Ni15Zn4Al (space group P4/mmm) / r²SCAN + SOC / magnetic anisotropy energy density: -0.061 MJ/m³ / magnetic anisotropy energy (MAE): -0.0056 meV per magnetic atom / μ₀M_spin: 0.35 T